Simulation summary

Within DFT (r2SCAN), HfPtAgCu (space group I-4m2) (on the lattice of HfPtPdCu) is found to have a N(E) within ~0.2 eV of EF of 0.423 states/eV per atom, a ⟨vF⟩ of 3.489 10⁵ m/s, an isotropically averaged Drude plasma energy of 3.434 eV, an intraband plasma energy for polarisation parallel to the basal plane of 3.841 eV, a Drude plasma energy ħω_p along the c axis of 2.422 eV and a ρ × λ (directional average) of 19.85 10⁻¹⁶ Ω m².